Q: What does r2SCAN give for a (010)-oriented surface of monoclinic LuCuI4 (No. 7)?
A: The surface ionization energy is 6.04 eV.

Q: What does HSE06 give for a (010)-oriented surface of perovskite TlCrO3 (O termination above Cr, from the bulk band edges)?
A: The surface ionization energy is 6.66 eV.

Q: What does r2SCAN give for a (110)-oriented surface of clinopyroxene MgGeO3?
A: The surface ionization energy is 7.25 eV.

Q: What does HSE06 give for the (110) surface of Ba2Ca2BiSbS (I4mm) (ending in half a plane of Ca over Ba2BiSbS, from the bulk band edges)?
A: The surface ionization energy is 2.77 eV.

Task: estimate the r²SCAN+rVV10 result for a (110)-oriented surface of monoclinic CsGaTe2 (No. 15) (2 Te termination above Ga, from the bulk band edges).
Answer: surface ionization energy 4.68 eV

Task: estimate the HSE06 result for a (100)-oriented surface of cubic Sr2GaSbO6 (No. 225) (GaSbO4 termination above Sr2O2, from the bulk band edges).
Answer: surface ionization energy 6.70 eV

Task: estimate the r²SCAN+D3(BJ) result for a (11-20)-oriented surface of hexagonal BaCdOS (No. 186) (4.2 Å film).
Answer: surface ionization energy 4.72 eV

Q: What does r²SCAN+U give for a (10-1)-oriented surface of monoclinic BaMn3(P2O7)2 (No. 14) (half a layer of O termination above Mn, half a layer of O, half a layer of O, P, half a layer of O and O, from the bulk band edges)?
A: The surface ionization energy is 5.93 eV.